Computed values

formula & space group & method & result \\
\hline
ZrCuGeP & P4/nmm & r²SCAN & elastic modulus c11 270 GPa; elastic modulus c12 77.2 GPa; elastic modulus c13 84.3 GPa; elastic modulus c33 216 GPa; elastic modulus c44 86.8 GPa; elastic modulus c66 109 GPa \\
triclinic Ca4NiCo3Si8O24 & P1 & r²SCAN+U & elastic modulus c44 55.7 GPa; elastic modulus c55 67.1 GPa; elastic modulus c66 66.7 GPa; elastic modulus c14 -7.4 GPa; elastic modulus c15 -31.2 GPa; elastic modulus c16 32.9 GPa \\
monoclinic Ni2PdPt2 & C2/m & r²SCAN & elastic modulus c44 91.9 GPa; elastic modulus c55 67.6 GPa; elastic modulus c66 101 GPa; elastic modulus c15 18.4 GPa; elastic modulus c25 -1.8 GPa; elastic modulus c35 -29.4 GPa \\
Hf2Si & P63/mmc & r²SCAN & elastic modulus c11 234 GPa; elastic modulus c12 117 GPa; elastic modulus c13 71.0 GPa; elastic modulus c33 267 GPa; elastic modulus c44 74.5 GPa \\
ZrCu4Al & F-43m & r²SCAN & elastic modulus c11 182 GPa; elastic modulus c12 132 GPa; elastic modulus c44 73.4 GPa \\
monoclinic LaYMn2Si4 & Pm & r²SCAN & elastic modulus c11 198 GPa; elastic modulus c12 45.9 GPa; elastic modulus c13 39.6 GPa; elastic modulus c22 169 GPa; elastic modulus c23 57.7 GPa; elastic modulus c33 165 GPa \\
monoclinic MgSn(SO4)2 & C2/m & r²SCAN & elastic modulus c46 -7.6 GPa \\
cubic Zr6Ru7Al16 & Fm-3m & r²SCAN & elastic modulus c11 223 GPa; elastic modulus c12 125 GPa; elastic modulus c44 104 GPa \\
triclinic NbPCl10 & P-1 & r²SCAN+rVV10 & elastic modulus c45 2.2 GPa; elastic modulus c46 0.0 GPa; elastic modulus c56 -0.2 GPa \\
monoclinic Ag2CdSiTe2Se2 & C2 & r²SCAN+rVV10 and r²SCAN & elastic modulus c11 54.7 GPa; elastic modulus c12 37.3 GPa; elastic modulus c13 34.8 GPa; elastic modulus c22 58.6 GPa; elastic modulus c23 43.7 GPa; elastic modulus c33 68.5 GPa \\
C22H34N2Ni2O20 & P-1 & r²SCAN+rVV10 & elastic modulus c11 26.7 GPa; elastic modulus c12 26.0 GPa; elastic modulus c13 17.2 GPa; elastic modulus c22 102 GPa; elastic modulus c23 33.5 GPa; elastic modulus c33 69.0 GPa \\
tetragonal GdAu2Si2 & I4/mmm & r²SCAN & elastic modulus c11 193 GPa; elastic modulus c12 63.5 GPa; elastic modulus c13 105 GPa; elastic modulus c33 206 GPa; elastic modulus c44 68.7 GPa; elastic modulus c66 32.1 GPa \\
NbGa & Cmcm & r²SCAN & elastic modulus c11 220 GPa; elastic modulus c12 118 GPa; elastic modulus c13 145 GPa; elastic modulus c22 309 GPa; elastic modulus c23 84.4 GPa; elastic modulus c33 291 GPa \\
SrAg2SnSeS3 & P1 & r²SCAN+rVV10 & elastic modulus c11 64.3 GPa; elastic modulus c12 33.1 GPa; elastic modulus c13 38.7 GPa; elastic modulus c22 58.4 GPa; elastic modulus c23 37.1 GPa; elastic modulus c33 77.8 GPa \\
triclinic AlVO4 & P-1 & r²SCAN & elastic modulus c45 0.3 GPa; elastic modulus c46 1.2 GPa; elastic modulus c56 -8.5 GPa \\
orthorhombic LaMgPdGa2 & Imm2 & r²SCAN & elastic modulus c44 39.1 GPa; elastic modulus c55 31.3 GPa; elastic modulus c66 29.5 GPa \\
Dy2Te5O13 & P-1 & r²SCAN+rVV10 & elastic modulus c45 2.6 GPa; elastic modulus c46 2.2 GPa; elastic modulus c56 -2.7 GPa \\
monoclinic CuPO3F·2H2O & P2_1/c & r²SCAN+rVV10 & elastic modulus c46 -8.6 GPa \\
orthorhombic Ba2CoF6 & Cmce & r²SCAN+U & elastic modulus c44 30.3 GPa; elastic modulus c55 16.7 GPa; elastic modulus c66 8.9 GPa \\
triclinic Nd2As4O9 & P-1 & r²SCAN & elastic modulus c11 122 GPa; elastic modulus c12 30.6 GPa; elastic modulus c13 9.0 GPa; elastic modulus c22 115 GPa; elastic modulus c23 13.8 GPa; elastic modulus c33 45.5 GPa \\
monoclinic CuAl2(P2O7)2 & P2_1/c & r²SCAN & elastic modulus c11 183 GPa; elastic modulus c12 43.8 GPa; elastic modulus c13 29.7 GPa; elastic modulus c22 163 GPa; elastic modulus c23 28.0 GPa; elastic modulus c33 175 GPa \\
rhombohedral Sc4Cu3Ga & R-3m & r²SCAN & elastic modulus c11 160 GPa; elastic modulus c12 68.6 GPa; elastic modulus c13 53.1 GPa; elastic modulus c33 172 GPa; elastic modulus c44 41.5 GPa; elastic modulus c14 -16.8 GPa \\
monoclinic Ca3NiGe3 & C2/m & r²SCAN & elastic modulus c46 10.0 GPa \\
PbCdOCl2 & P21/c & r²SCAN & elastic modulus c44 10.8 GPa; elastic modulus c55 10.8 GPa; elastic modulus c66 12.2 GPa; elastic modulus c15 -2.3 GPa; elastic modulus c25 0.7 GPa; elastic modulus c35 -2.2 GPa \\